When GaAlP2 (space group P-4m2) is calculated with DFT-PBE, the unit cell volume is 166.9 Å³ and the number of atoms in the cell is 8.

When ordered Cu3Se0.5S1.5 (space group R3) is calculated with vdW-DF3-opt2, the conventional cell volume (hexagonal axes) is 458.3 Å³ and the number of atoms in the cell is 30.